Computed values

CuEr2B4O10 (P2_1/c) by r²SCAN → local magnetic moment on Cu excluding 4f moments 0.68 Bohr magnetons